- AgCuCl6 (P312): HSE unit-cell volume (Z = 1) 173.6 Å³
- ScPdSn (P-62c): r²SCAN cell volume V 349.4 Å³, number of formula units Z 6, volume per atom 19.41 Å³
- CsZrF5 (P4/mmm): r²SCAN cell volume V (7 atoms) 153.0 Å³
- CaAg(SeO3)2 (C2/c): r²SCAN unit cell volume 608.0 Å³, number of formula units Z 4, volume per atom 15.20 Å³